First-principles data

According to DFT-r2SCAN, monoclinic GaYGe (Cc) has a plasma frequency of 1.74 eV, an rms band velocity at the Fermi level of 4.82 ×10⁵ m/s, a ρ·λ of 83.9 ×10⁻¹⁶ Ω m², a lowest free-carrier plasma energy of 1.68 eV, a plasma frequency along the direction where it is highest of 1.82 eV and a ρλ along the most favorable axis of 77.0 ×10⁻¹⁶ Ω m².

According to r²SCAN+U, CaAg3Ni4O12 (Im-3) has a cell volume per atom of 10 Å³ per atom.

At the DFT-HSE06 level, holes trapped by the film itself in non-crystalline Zr16.67Si16.67O66.67 (at.%) (averaged over sites) (remark: this method failed its lab check; a learned potential made the glass) shows an ε(2+/+) − Ev of 1.20 eV, an Ec − ε(2+/+) of 4.37 eV, an ε(+/0) − Ev of 0.85 eV, an Ec − ε(+/0) of 4.71 eV, an ε(2+/0) − Ev of 1.02 eV and an Ec − ε(2+/0) of 4.54 eV.

According to r²SCAN+rVV10, orthorhombic MgH4S2I2 (Cmm2) has an electron effective mass m* of 0.99 mₑ.

According to DFT-r2SCAN, monoclinic BaSiO3 (C2/c) has a one-dimensional rms displacement of Ba atoms at 298 K of 0.088 angstrom, a one-dimensional rms displacement of Si atoms at 298 K of 0.078 angstrom and a one-dimensional rms displacement of O atoms at 298 K of 0.100 angstrom.

According to DFT (LDA), orthorhombic MgTe2O5 (Pbcn) has a static relative permittivity of 17. In the lab, it shows a static permittivity of 10.5 (ceramic, at 5.3 GHz).

At the DFT-PBEsol level, M'-TaYO4 (P2/c) shows a lowest optical-branch frequency at the BZ center (negative for an imaginary mode) of 118.7 cm⁻¹, an average high-frequency dielectric constant of 4.694 and a n_avg (long-wavelength limit, mean over directions) of 2.167.

According to DFT-r2SCAN, cubic AlSb (F-43m) (under biaxial strain of +0.75% in the (110) plane) has a calculated minimum vertical band gap of 1.878 eV. In experiments on unstrained AlSb (F-43m), the smallest direct gap is 2.22 eV (300 K).

At the PET-OMat-S+D3(BJ) (machine-learned potential) level, InBNAs (Amm2) shows a lowest optical-branch frequency at the BZ center (negative for an imaginary mode) of 123.6 cm⁻¹.

According to r²SCAN+SOC, tetragonal Ir3Co (P4/mmm) has a cobalt orbital moment m_orb for S ∥ c of 0.078 Bohr magnetons.

At the MS-B86bl level, trigonal Mo2TiS2Se4 (P3m1) ([1-100] axis strained uniaxially by -3%) shows an electronic density of states near the Fermi level (within about 0.2 eV) of 0.207 states/eV per atom.

At the DFT-r2SCAN level, tetragonal ordered CaNi2Ge0.5Si1.5 (P-4m2) shows an avg. Bader vol. (Ca) of 12.4 Å³, an avg. Bader vol. (Ni) of 15.3 Å³, an avg. Bader vol. (Ge) of 16.9 Å³ and an avg. Bader vol. (Si) of 16.5 Å³.

According to DFT-r2SCAN, Mg3S3Cl4 (Cm) has a net magnetization of 0.0 μ_B/atom.

At the r²SCAN+U level, monoclinic NbCeO4 (C2/c) shows a net magnetization of 0.2 μ_B/atom.

According to DFT-r2SCAN, Mg4HgS5 (Cmc21) has a net magnetization of 0.0 μ_B/atom.

According to DFT-r2SCAN, monoclinic Al4BaO7 (C2/c) has an average net Bader charge per Ba atom of 1.65 e, an average net Bader charge per Al atom of 2.57 e and an average net Bader charge per O atom of -1.70 e.

According to r²SCAN+rVV10, P-4m2 InGaSb2(112) [zincblende (110)] on I-42d CdSnAs2(110), fit 2 has a work of separation of 1.26 J/m^2, a d_min across the interface of 2.44 angstrom and an interfacial dipole shift of -0.15 eV.

According to DFT-HSE06, Se on Zn's site in MgZnSe2 (Pmn21) has an ε(−/2−) − Ev of 2.35 eV and an Ec − ε(−/2−) of 0.63 eV.

At the DFT-r2SCAN level, Sc2TiRh3 (P4/mmm) shows a Sc 3d PDOS at EF (states/eV/Sc atom) of 0.37, a Ti 3d PDOS at EF (states/eV/Ti atom) of 1.23 and a Rh 4d PDOS at EF (states/eV/Rh atom) of 0.46.

According to DFT-r2SCAN, tetragonal Sn2CdCaP4 (I-4) has a mass density of 3.914 g/cm3, an average nearest-neighbor distance of 2.563 angstrom, a lattice constant a of 6.202 angstrom, a c-axis lattice parameter of 11.33 angstrom and a Ca-site bond length averaged over the 4 nearest neighbours of 2.781 angstrom.

At the DFT-r2SCAN level, monoclinic Rh5RuB4 (C2/m) shows an interband ε2 at 3 eV of 12 and an interband ε2 at 5 eV of 11.

According to DFT-r2SCAN, tetragonal Pd4Ti (I4/m) has a Pd quadrupolar coupling magnitude of 76.3 MHz and a highest pure quadrupole resonance frequency of palladium of 21.4 MHz.

At the B3PW91 level, tetragonal ordered TlCd0.5Zn0.5F3 (P4/mmm) (pressure: 6 GPa) (remark: doubtful: the step to a band edge, which was taken from another method's bands, may not hold here) shows a calculated energy gap of 5.2 eV.

At the DFT-r2SCAN level, BaGd2O4 (Pnma) shows a G of 57 GPa and an E of 148 GPa.